| crystal | symmetry | method | remark | ΔH_f [eV atom⁻¹] |
|---|---|---|---|---|
| RuAsSe | P21 | TM | doubtful: it includes the strain energy of another functional's geometry | -0.45 |